Computed values

r2SCAN run on Y4Mg3Ir (No. 123) finished: E above hull = 54 meV atom⁻¹, atomization energy per atom = 3.90 eV per atom, DOS at EF = 0.80 per eV per atom, γ_bare = 15.20 mJ/(mol K²), density ρ = 5.05 g/cm³, SOC-corrected formation energy = -0.301 eV per atom
r2SCAN run on BaLa2VN4 (Cmcm) finished: E above hull = 86 meV atom⁻¹, atomization energy per atom = 5.57 eV per atom, DOS at EF = 0.40 per eV per atom, γ_bare = 7.52 mJ/(mol K²), density ρ = 6.09 g/cm³
r2SCAN run on PdZnAl4 (No. 141) finished: E above hull = 0.0 meV atom⁻¹, atomization energy per atom = 3.67 eV per atom, DOS at EF = 0.29 per eV per atom, γ_bare = 4.20 mJ/(mol K²), density ρ = 4.52 g/cm³
r2SCAN run on ordered HfSb0.5As0.5 (No. 194) finished: E above hull = 0.0 meV atom⁻¹, atomization energy per atom = 5.46 eV per atom, DOS at EF = 0.23 per eV per atom, γ_bare = 1.10 mJ/(mol K²), density ρ = 10.62 g/cm³, SOC-corrected formation energy = -0.923 eV per atom
r2SCAN run on Nb13Pd3 (No. 38) finished: E above hull = 35 meV atom⁻¹, atomization energy per atom = 6.11 eV per atom, DOS at EF = 0.84 per eV per atom, γ_bare = 31.7 mJ/(mol K²), density ρ = 9.09 g/cm³
r2SCAN+rVV10 run on NaIn2PaTe4 (No. 10) finished: E above hull = 90 meV atom⁻¹, atomization energy per atom = 3.62 eV per atom, DOS at EF = 0.43 per eV per atom, γ_bare = 8.16 mJ/(mol K²), density ρ = 6.34 g/cm³, SOC-corrected formation energy = -0.708 eV per atom
r2SCAN run on Ca2NiPt2 (No. 71) finished: E above hull = 12 meV atom⁻¹, atomization energy per atom = 4.81 eV per atom, DOS at EF = 0.40 per eV per atom, γ_bare = 4.75 mJ/(mol K²), density ρ = 8.82 g/cm³, SOC-corrected formation energy = -0.754 eV per atom
r2SCAN run on CaNiRuGe2 (No. 119) finished: E above hull = 0.0 meV atom⁻¹, atomization energy per atom = 4.73 eV per atom, DOS at EF = 0.32 per eV per atom, γ_bare = 3.75 mJ/(mol K²), density ρ = 6.69 g/cm³